DFT results

According to r²SCAN and r²SCAN+rVV10, Ba3NbAs3O (space group #62) has a highest polar LO phonon frequency of 673 1/cm.

At the r2SCAN level, chalcopyrite-type CuPN2 shows a highest polar LO phonon frequency of 1113 1/cm.

At the r²SCAN+U and HSE06 level, BaSr2CrF8 (space group P-1) shows a highest polar LO phonon frequency of 522 1/cm.

According to r²SCAN and r²SCAN+rVV10, Ag2GaAlSe4 (space group #82) has a highest polar LO phonon frequency of 373 1/cm.